First-principles data

When Mg on Ag's site in Ag2MgSnS4 (I-4) (site 2a at 0 0 0) is calculated with r2SCAN with HSE06 band edges (remark: further charges may be stable), the number of unpaired spins in charge state +1 is 0.00 and the number of unpaired spins in charge state 0 is 1. We ran r2SCAN with HSE06 band edges on a cadmium dopant on a silver site (Cd$_{Ag}$) in silver permanganate (P2$_{1}$/c) (remark: further charges may be stable) and found that its number of unpaired spins in charge state +1 is 0.00 and its number of unpaired spins in charge state 0 is 1. We ran r2SCAN with HSE06 band edges on a silicon dopant on a gallium site (Si$_{Ga}$) in Y$_{4}$Ga$_{2}$O$_{9}$ (P2$_{1}$/c) (site 4e at 0.45 0.17 0.12) and found that its number of unpaired spins in charge state +1 is 0.00 and its number of unpaired spins in charge state 0 is 1. When a scandium self-interstitial (Sc$_{i}$) in Sc$_{4}$C$_{3}$ (I-43d) is calculated with r2SCAN with HSE06 band edges (remark: further charges may be stable), the number of unpaired spins in charge state +3 is 0.00, the number of unpaired spins in charge state +2 is 1, the number of unpaired spins in charge state +1 is 0.00 and the number of unpaired spins in charge state 0 is 1. When I on Te's site in 2H-MoTe2 (P63/mmc) is calculated with r2SCAN+rVV10 with HSE06 band edges, the number of unpaired spins in charge state +1 is 0.00 and the number of unpaired spins in charge state 0 is 1. We ran r2SCAN with HSE06 band edges on the indium vacancy (V$_{In}$) in Cu$_{2}$ScInO$_{4}$ (P-3m1) (remark: further charges may be stable) and found that its number of unpaired spins in charge state -2 is 1 and its number of unpaired spins in charge state -3 is 0.00. When an aluminum dopant on a tin site (Al$_{Sn}$) in pyrochlore lutetium stannate is calculated with r2SCAN with HSE06 band edges (remark: further charges may be stable), the number of unpaired spins in charge state +2 is 1, the number of unpaired spins in charge state 0 is 1 and the number of unpaired spins in charge state -1 is 0.00. When a chromium dopant on a silver site (Cr$_{Ag}$) in silver metasilicate (P2$_{1}$2$_{1}$2$_{1}$) (site 4a at 0.1 0.13 0.62) is calculated with r2SCAN with HSE06 band edges (remark: further charges may be stable), the number of unpaired spins in charge state +2 is 3 and the number of unpaired spins in charge state +1 is 4. When antisite calcium on the germanium sublattice (Ca$_{Ge}$) in titanite-type CaGe$_{2}$O$_{5}$ (C2/c) (site 4a at 0 0 0) is calculated with r2SCAN with HSE06 band edges, the number of unpaired spins in charge state -1 is 1 and the number of unpaired spins in charge state -2 is 0.00. When interstitial O in K3OI (Pm-3m) is calculated with r2SCAN+rVV10 with HSE06 band edges (remark: further charges may be stable), the number of unpaired spins in charge state 0 is 0.00, the number of unpaired spins in charge state -1 is 1 and the number of unpaired spins in charge state -2 is 0.00. We ran r2SCAN+rVV10 with HSE06 band edges on a nitrogen dopant on an oxygen site (N$_{O}$) in In$_{2}$MoO$_{4}$(TeO$_{3}$)$_{2}$ (P2$_{1}$/c) (site 4e at 0.08 0.05 0.33) and found that its number of unpaired spins in charge state +1 is 0.00, its number of unpaired spins in charge state 0 is 1 and its number of unpaired spins in charge state -1 is 0.00. When the zinc vacancy (V$_{Zn}$) in ZnAlAsSe (R3m) is calculated with r2SCAN with HSE06 band edges (remark: further charges may be stable), the number of unpaired spins in charge state -1 is 1 and the number of unpaired spins in charge state -2 is 0.00. We ran r2SCAN with HSE06 band edges on an oxygen dopant on a nitrogen site (O$_{N}$) in BeCN$_{2}$ (I-4m2) and found that its number of unpaired spins in charge state +1 is 0.00, its number of unpaired spins in charge state -1 is 0.00, its number of unpaired spins in charge state -2 is 1 and its number of unpaired spins in charge state -3 is 0.00. When Cr on Ga's site in monoclinic Ga2S3 (Cc) (site 4a at 0.16 0.4 0.49) is calculated with r2SCAN with HSE06 band edges, the number of unpaired spins in charge state +1 is 2, the number of unpaired spins in charge state 0 is 3, the number of unpaired spins in charge state -1 is 4 and the number of unpaired spins in charge state -2 is 5. When a chlorine dopant on an oxygen site (Cl$_{O}$) in palladium selenite (P2$_{1}$/m) (site 4f at 0.3 0.54 0.29) is calculated with r2SCAN+rVV10 with HSE06 band edges (remark: further charges may be stable), the number of unpaired spins in charge state +1 is 0.00 and the number of unpaired spins in charge state 0 is 1. When a titanium dopant on a tantalum site (Ti$_{Ta}$) in Ba$_{2}$LaTaO$_{6}$ (P2$_{1}$/c) is calculated with r2SCAN with HSE06 band edges (remark: further charges may be stable), the number of unpaired spins in charge state -1 is 0.00 and the number of unpaired spins in charge state -2 is 1. We ran r2SCAN+rVV10 with HSE06 band edges on a manganese dopant on a calcium site (Mn$_{Ca}$) in ordered Sr$_{0.25}$Ca$_{0.75}$Te (Cmmm) (site 2b at 0.5 0 0) and found that its number of unpaired spins in charge state +1 is 4 and its number of unpaired spins in charge state 0 is 5. We ran r2SCAN with HSE06 band edges on a sulfur self-interstitial (S$_{i}$) in SrCa$_{5}$S$_{6}$ (C2/m) and found that its number of unpaired spins in charge state +1 is 1, its number of unpaired spins in charge state 0 is 0.00 and its number of unpaired spins in charge state -2 is 0.00. We ran r2SCAN with HSE06 band edges on a fluorine dopant on an oxygen site (F$_{O}$) in ordered Ge$_{0.5}$Si$_{0.5}$O$_{2}$ (P3$_{1}$21) (site 6c at 0.13 0.72 0.79) and found that its number of unpaired spins in charge state +1 is 0.00, its number of unpaired spins in charge state 0 is 1 and its number of unpaired spins in charge state -1 is 0.00. We ran r2SCAN with HSE06 band edges on F on O's site in wolframite-type InVO4 (P2/c) (site 4g at 0.29 0.4 0.04) (remark: further charges may be stable) and found that its number of unpaired spins in charge state +1 is 0.00 and its number of unpaired spins in charge state 0 is 1. We ran r2SCAN with HSE06 band edges on a lanthanum dopant on a barium site (La$_{Ba}$) in barium copper sulfur fluoride (P4/nmm) (remark: further charges may be stable) and found that its number of unpaired spins in charge state +1 is 0.00 and its number of unpaired spins in charge state 0 is 1. We ran r2SCAN with HSE06 band edges on Ga on Si's site in FeSi2 (Cmce) (site 16g at 0.13 0.23 0.45) and found that its number of unpaired spins in charge state 0 is 1 and its number of unpaired spins in charge state -1 is 0.00. When a silicon dopant on a vanadium site (Si$_{V}$) in CaBi$_{6}$V$_{4}$O$_{20}$ (P-1) (site 2i at 0.34 0.38 0.25) is calculated with r2SCAN with HSE06 band edges (remark: further charges may be stable), the number of unpaired spins in charge state 0 is 1 and the number of unpaired spins in charge state -1 is 0.00. When Mg on Al's site in Al2CS (I-42d) is calculated with r2SCAN with HSE06 band edges (remark: further charges may be stable), the number of unpaired spins in charge state 0 is 1 and the number of unpaired spins in charge state -1 is 0.00. When a zirconium dopant on a lanthanum site (Zr$_{La}$) in LaV$_{3}$O$_{9}$ (P2$_{1}$/m) is calculated with r2SCAN with HSE06 band edges, the number of unpaired spins in charge state +1 is 0.00 and the number of unpaired spins in charge state 0 is 1. We ran r2SCAN with HSE06 band edges on a fluorine dopant on a selenium site (F$_{Se}$) in La$_{2}$Ag$_{2}$O$_{2}$TeSe (P4mm) and found that its number of unpaired spins in charge state +1 is 0.00, its number of unpaired spins in charge state 0 is 1 and its number of unpaired spins in charge state -1 is 0.00. When a chlorine dopant on an oxygen site (Cl$_{O}$) in orthorhombic Y$_{2}$TiO$_{5}$ (Pnma) (site 4c at 0.49 0.25 0.11) is calculated with r2SCAN with HSE06 band edges (remark: further charges may be stable), the number of unpaired spins in charge state +1 is 0.00 and the number of unpaired spins in charge state 0 is 1. When the platinum vacancy (V$_{Pt}$) in Ti$_{2}$FePtSb$_{2}$ (I-42d) is calculated with r2SCAN with HSE06 band edges (remark: further charges may be stable), the number of unpaired spins in charge state 0 is 0.00 and the number of unpaired spins in charge state -2 is 2. When a carbon dopant on a tin site (C$_{Sn}$) in rutile tin dioxide is calculated with r2SCAN with HSE06 band edges (remark: further charges may be stable), the number of unpaired spins in charge state +1 is 1 and the number of unpaired spins in charge state 0 is 0.00. We ran r2SCAN+rVV10 with HSE06 band edges on a sulfur dopant on a chlorine site (S$_{Cl}$) in rubidium cadmium chloride (Pnma) (site 4c at 0.47 0.25 0.1) and found that its number of unpaired spins in charge state +3 is 0.00, its number of unpaired spins in charge state +1 is 0.00, its number of unpaired spins in charge state 0 is 1 and its number of unpaired spins in charge state -1 is 0.00. When a manganese dopant on a barium site (Mn$_{Ba}$) in cubic barium fluoride (Fm-3m) is calculated with r2SCAN with HSE06 band edges, the number of unpaired spins in charge state +3 is 2, the number of unpaired spins in charge state +2 is 3, the number of unpaired spins in charge state +1 is 4, the number of unpaired spins in charge state 0 is 5, the number of unpaired spins in charge state -1 is 4 and the number of unpaired spins in charge state -2 is 5. When Cu on Sc's site in CuScHfS4 (Imma) is calculated with r2SCAN with HSE06 band edges (remark: further charges may be stable), the number of unpaired spins in charge state -1 is 1 and the number of unpaired spins in charge state -2 is 0.00.